WC run on tetragonal AlMoTi2 (P4/mmm) finished: electronic DOS in a window of about ±0.2 eV centered on the Fermi energy = 0.655 states/eV per atom, average electron speed at the Fermi level = 3.602 10⁵ m/s
r2SCAN+D3(BJ) run on monoclinic GeTe2 (P21/c), at 6 GPa (remark: without LO-TO splitting) finished: highest optical phonon frequency at Γ = 250 cm^-1
r2SCAN+rVV10 run on L21 Co2FeAl(110)/tetragonal Ga2AsP(100) [zincblende (110)] interface (remark: this method failed a lab check: work of separation) finished: separation work = 2.54 J m-2
r2SCAN + spin-orbit coupling run on orthorhombic Ni4Fe (Immm) finished: net spin magnetization = 1.23 T [experiment: Ni4Fe (fcc, Fm-3m): saturation magnetisation 1.01 T (290 K)]
DFT-r2SCAN run on hexagonal Ta3YSe6 (P6322) finished: minimum tantalum–selenium bond distance d_min = 2.59 Å, minimum yttrium–selenium bond distance d_min = 2.82 Å
N12 run on D019 GaFe3 (P63/mmc) finished: electronic DOS in a window of about ±0.4 eV centered on the Fermi energy = 0.877 states/eV per atom, near-EF spin polarization = -18.84 %, maximum spin magnetic moment on a single atom = 2.204 μB [experiment: GaFe3 (Fm-3m): ordered moment 2.18 μB (for Fe, 298 K, site D)]
DFT-PBEsol run on rhombohedral MnCaF6 (R-3) finished: c44 = 28.65 GPa, maximum spin magnetic moment on a single atom = 2.683 μB, longitudinal wave speed cL in a polycrystal = 3.279 km s⁻¹, polycrystalline transverse sound velocity = 2.264 km s⁻¹, θD^el = 301.8 K
DFT-r2SCAN run on orthorhombic GaSc2B2 (Cmmm) finished: Im ε_inter at ħω = 0.5 eV = 35, Im ε_inter at ħω = 0.75 eV = 35, Im ε_inter at ħω = 1 eV = 22, Im ε_inter at ħω = 1.25 eV = 17, Im ε_inter at ħω = 1.5 eV = 14, Im ε_inter at ħω = 2 eV = 13
r2SCAN+rVV10 run on melt-quenched amorphous 55Ta2O5·33.3ZrO2·11.7Lu2O3 (remark: a learned potential made the glass) finished: dens. = 7.559 g/cc, elastic modulus = 103 GPa, average cation CN = 6.04, mean bond length ⟨d⟩ = 2.052 Å, ΔEf = -3.25 eV/atom
DFT-r2SCAN run on hexagonal RuCrSrBaO6 (P63mc) finished: mean atomic volume = 12.7 Å3/atom
r2SCAN+U run on Na2Ni7O14 (P-1) finished: bulk modulus = 68 GPa
DFT-r2SCAN run on quaternary Heusler GaNiCoMn finished: Im ε_inter at ħω = 3 eV = 14, Im ε_inter at ħω = 5 eV = 7.0
DFT-r2SCAN run on rhombohedral LaY3B4O12 (R32) finished: electron DOS effective mass = 13 m0, electron effective density of states (Nc) at 300 K = 1.1e+21 cm⁻³, energy distance from the lowest conduction band to the next = 0.00 eV, effective mass of holes = 2.4 m0, hole DOS mass mdh = 2.1 m0, effective density of states at the valence band edge at 300 K = 7.6e+19 cm⁻³
DFT-r2SCAN run on Rb3CdF6 (P21/c) finished: plasma frequency = 0.86 eV, r.m.s. Fermi speed = 0.78 ×10⁵ m/s, electrical resistivity times electron MFP = 54.4 ×10⁻¹⁶ Ω m², smallest intraband plasma frequency = 0.81 eV, maximum plasma energy ħω_p = 0.90 eV, figure of merit ρλ along the optimal transport axis = 50.7 ×10⁻¹⁶ Ω m²
DFT-r2SCAN run on Na3As (P63/mmc) finished: E_f = -0.55 eV/atom [experiment: formation enthalpy -217.7 kJ/mol, or -0.5641 eV/atom]
r2SCAN with HSE06 band edges run on tetragonal AgLaOTe (P4/nmm), point defect O_Te, in the growth that favours it most finished: E_f(q = 0, EF = E_VBM) = 1.97 eV, E_f(q = -1, EF = E_VBM) = 3.05 eV, E_f(q = -2, EF = E_VBM) = 3.58 eV, E_f(q = -3, EF = E_VBM) = 5.78 eV, E_f(q = -4, EF = E_VBM) = 8.02 eV
HSE06 + spin-orbit coupling run on AlSiS (R-3m), electrons finished: peak thermoelectric power factor per relaxation time at 300 K = 13 ×10¹⁰ W/(m K² s), peak thermoelectric power factor per relaxation time at 600 K = 32 ×10¹⁰ W/(m K² s), peak thermoelectric power factor per relaxation time at 900 K = 54 ×10¹⁰ W/(m K² s)
r2SCAN+U run on monoclinic TiP3O9 (Cc) finished: electron DOS effective mass = 4.6 m0, electron effective density of states (Nc) at 300 K = 2.5e+20 cm⁻³, spacing of the two lowest conduction bands in the spin channel of the CBM = 0.03 eV, separation between the spin-up and spin-down conduction band minima = 0.66 eV, effective mass of holes = 27 m0, hole DOS mass mdh = 12 m0
r2SCAN+rVV10 run on fcc Cu(111)/cubic MgAu(110) interface, lattice match 2 finished: separation work = 2.49 J m-2, d_min (film–substrate) = 2.50 Å, work function of the film minus that of the substrate = 0.740 eV
DFT-r2SCAN run on AgHg2AlS4 (I-42m) (remark: without LO-TO splitting) finished: highest optical phonon frequency at Γ = 423 cm^-1
r2SCAN with HSE06 band edges run on tetragonal WSrO4 (P4/nbm), point defect Nb_W finished: ZPL energy for electron capture by the 0 charge state = 3.86 eV, E_rel (e⁻ capture at q = 0) = 1.18 eV, mean phonon energy ħω for electron capture at q = 0 = 59 meV, HR factor S, lower limit (e⁻ capture, charge state 0) = 19.9, Eem (radiative e⁻ capture, initial charge 0) = 2.68 eV
DFT-HSE06 run on La6BiSbO6 (Cm) finished: theoretical band gap = 1.16 eV
DFT-r2SCAN run on CrB-type GaNd finished: worst-axis ρ0λ = 26.0 ×10⁻¹⁶ Ω m², spin polarization of the current = 19 %
HSE06 + spin-orbit coupling run on orthorhombic WO2F2 (Pmc21), valence-band holes finished: thermopower at 600 K for a doping level of 1e+18 cm⁻³ = 682 μV/K, thermopower at 600 K for a doping level of 1e+19 cm⁻³ = 483 μV/K, thermopower at 600 K for a doping level of 1e+20 cm⁻³ = 285 μV/K, thermopower at 600 K for a doping level of 1e+21 cm⁻³ = 94 μV/K
r2SCAN + spin-orbit coupling run on orthorhombic SmO2H2Cl (Pnma), electrons as charge carriers finished: thermopower at 600 K for a doping level of 1e+18 cm⁻³ = -589 μV/K, thermopower at 600 K for a doping level of 1e+19 cm⁻³ = -392 μV/K, thermopower at 600 K for a doping level of 1e+20 cm⁻³ = -204 μV/K, thermopower at 600 K for a doping level of 1e+21 cm⁻³ = -67 μV/K
r2SCAN+U run on monoclinic CsMoO8P2 (P21/c) finished: unsigned quadrupole coupling constant (QCC) of Mo = 2.81 MHz, highest nuclear quadrupole resonance frequency of molybdenum = 0.802 MHz
DFT-r2SCAN run on AgCuVO4 (I-4) finished: minimum vanadium–oxygen bond distance d_min = 1.72 Å, minimum copper–oxygen bond distance d_min = 1.92 Å, minimum silver–oxygen bond distance d_min = 2.35 Å
DFT-r2SCAN run on orthorhombic UCuKS3 (Cmcm), (010)-oriented surface, outermost layer K, subsurface 2 S finished: specific surface energy = 0.44 J m-2
DFT-r2SCAN run on monoclinic SnInPtCa (C2/m) finished: Im ε_inter at ħω = 0.5 eV = 32, Im ε_inter at ħω = 0.75 eV = 34, Im ε_inter at ħω = 1 eV = 28, Im ε_inter at ħω = 1.25 eV = 21, Im ε_inter at ħω = 1.5 eV = 21, Im ε_inter at ħω = 2 eV = 18
DFT-r2SCAN run on rhombohedral YCa (R-3m) finished: n(Y 4d) per atom summed over filled states = 2.1, centre of gravity of the occupied Y 4d states with respect to the Fermi energy = -0.89 eV
DFT-r2SCAN run on tetragonal Mn4VNb3 (P4/mmm) finished: Js = 0.22 T, spin polarization of the density of states at the Fermi level = 36 %
r2SCAN+rVV10 run on monoclinic PdBaBr5 (C2/c) finished: ħω_p (intraband, unscreened) = 2.03 eV, minimum principal-axis bare plasma energy ħω_p,min = 0.14 eV, lowest bulk plasmon energy = 2.13 eV, width of the transparency window above the plasmon = 0.00 eV, opaque-surface solar absorptance α_sol = 67 %, fraction of daylight transmitted by a 10-nm-thick film = 52 %